Calculated properties

Task: estimate the r2SCAN+rVV10 result for BaLaAgBr6 (#174).
Answer: lowest optical vibration 17 cm⁻¹ and top vibration frequency 172 cm⁻¹